Crystal & Symmetry & Theory & Mass of H2 liberated in step 1 per unit mass of starting material [%] \\
\hline
Al1 H6 K1 Sr1 & F-43m, #216 & r²SCAN & 1.10 \\